DFT results

Q: What does DFT (r2SCAN) give for K2Hf3OF12 in R-3m?
A: The F_vib including zero-point energy at 50 K is 52 meV/atom, the F_vib including zero-point energy at 100 K is 50 meV/atom, the F_vib including zero-point energy at 200 K is 38 meV/atom, the F_vib including zero-point energy at 298 K is 17 meV/atom, the F_vib including zero-point energy at 600 K is -85 meV/atom and the F_vib including zero-point energy at 1000 K is -278 meV/atom.

Q: What does DFT (r2SCAN) give for ScNiSn in Pnma?
A: The F_vib including zero-point energy at 50 K is 29 meV/atom, the F_vib including zero-point energy at 100 K is 25 meV/atom, the F_vib including zero-point energy at 200 K is 6 meV/atom, the F_vib including zero-point energy at 298 K is -25 meV/atom, the F_vib including zero-point energy at 600 K is -162 meV/atom and the F_vib including zero-point energy at 1000 K is -403 meV/atom.

Q: What does r²SCAN+U give for Ba₄Mn₃ZrO₁₂ in #166?
A: The F_vib including zero-point energy at 50 K is 61 meV/atom, the F_vib including zero-point energy at 100 K is 59 meV/atom, the F_vib including zero-point energy at 200 K is 49 meV/atom, the F_vib including zero-point energy at 298 K is 30 meV/atom, the F_vib including zero-point energy at 600 K is -63 meV/atom and the F_vib including zero-point energy at 1000 K is -242 meV/atom.

Q: What does r²SCAN+rVV10 give for ordered AlSb₀.₅P₀.₅ in #122?
A: The F_vib including zero-point energy at 50 K is 46 meV/atom, the F_vib including zero-point energy at 100 K is 44 meV/atom, the F_vib including zero-point energy at 200 K is 30 meV/atom, the F_vib including zero-point energy at 298 K is 7 meV/atom, the F_vib including zero-point energy at 600 K is -103 meV/atom and the F_vib including zero-point energy at 1000 K is -306 meV/atom.

Task: estimate the r²SCAN+rVV10 result for Bi₂In₂Te₅ in #164.
Answer: F_vib including zero-point energy at 50 K 13 meV/atom, F_vib including zero-point energy at 100 K 3 meV/atom, F_vib including zero-point energy at 200 K -33 meV/atom, F_vib including zero-point energy at 298 K -80 meV/atom, F_vib including zero-point energy at 600 K -270 meV/atom and F_vib including zero-point energy at 1000 K -583 meV/atom

Task: estimate the DFT (r2SCAN) result for α-SnF₂.
Answer: F_vib including zero-point energy at 50 K 34 meV/atom, F_vib including zero-point energy at 100 K 29 meV/atom, F_vib including zero-point energy at 200 K 8 meV/atom, F_vib including zero-point energy at 298 K -23 meV/atom, F_vib including zero-point energy at 600 K -161 meV/atom and F_vib including zero-point energy at 1000 K -402 meV/atom

Task: estimate the DFT (r2SCAN) result for Rb₃PdH₅ in #127.
Answer: F_vib including zero-point energy at 50 K 97 meV/atom, F_vib including zero-point energy at 100 K 92 meV/atom, F_vib including zero-point energy at 200 K 74 meV/atom, F_vib including zero-point energy at 298 K 49 meV/atom, F_vib including zero-point energy at 600 K -60 meV/atom and F_vib including zero-point energy at 1000 K -252 meV/atom

Q: What does DFT (r2SCAN) give for LiRhS₄ in #14?
A: The F_vib including zero-point energy at 50 K is 52 meV/atom, the F_vib including zero-point energy at 100 K is 50 meV/atom, the F_vib including zero-point energy at 200 K is 41 meV/atom, the F_vib including zero-point energy at 298 K is 22 meV/atom, the F_vib including zero-point energy at 600 K is -73 meV/atom and the F_vib including zero-point energy at 1000 K is -258 meV/atom.

Task: estimate the DFT (r2SCAN) result for LaMgPd in #189.
Answer: F_vib including zero-point energy at 50 K 22 meV/atom, F_vib including zero-point energy at 100 K 15 meV/atom, F_vib including zero-point energy at 200 K -12 meV/atom, F_vib including zero-point energy at 298 K -50 meV/atom, F_vib including zero-point energy at 600 K -211 meV/atom and F_vib including zero-point energy at 1000 K -485 meV/atom

Q: What does r²SCAN+rVV10 give for BiInSe₂ in #160?
A: The F_vib including zero-point energy at 50 K is 14 meV/atom, the F_vib including zero-point energy at 100 K is 5 meV/atom, the F_vib including zero-point energy at 200 K is -28 meV/atom, the F_vib including zero-point energy at 298 K is -74 meV/atom, the F_vib including zero-point energy at 600 K is -258 meV/atom and the F_vib including zero-point energy at 1000 K is -562 meV/atom.

Q: What does r²SCAN+rVV10 give for CrH₁₆C₈O₂Br₂ in #2?
A: The F_vib including zero-point energy at 50 K is 224 meV/atom, the F_vib including zero-point energy at 100 K is 223 meV/atom, the F_vib including zero-point energy at 200 K is 216 meV/atom, the F_vib including zero-point energy at 298 K is 206 meV/atom, the F_vib including zero-point energy at 600 K is 156 meV/atom and the F_vib including zero-point energy at 1000 K is 56 meV/atom.

Task: estimate the DFT (r2SCAN) result for ScOF in #14.
Answer: F_vib including zero-point energy at 50 K 62 meV/atom, F_vib including zero-point energy at 100 K 61 meV/atom, F_vib including zero-point energy at 200 K 53 meV/atom, F_vib including zero-point energy at 298 K 36 meV/atom, F_vib including zero-point energy at 600 K -50 meV/atom and F_vib including zero-point energy at 1000 K -221 meV/atom